Computed values

| crystal | space group | method | atomic volume [Å³/atom] |
|---|---|---|---|
| Rb2CdNiCl6 | R-3m | r2SCAN+U+rVV10 | 25.7 |
| AgCrSnSe2S2 | Imm2 | r²SCAN | 22.2 |